Sc8C3OS4 (R-3m) | PBEsol | volume of the unit cell (hexagonal axes) 694.1 Å³ | number of formula units Z 3
Ga4PAs3 (Pmm2) | PET-OMAD-S (machine-learned potential) | volume of the unit cell 176.1 Å³ | number of formula units Z 1